Formula; Space group; System; Theory; Electronic heat capacity coefficient γ [mJ/(mol K²)]
NbMoWReSe8; Pmm2; +1.5% biaxial strain in the (010) plane, other dimensions held; PBEsol+DMFT; 14.21
FeReAu2Ga4; No. 25; (1,1) superlattice; PBEsol+DMFT; 24.176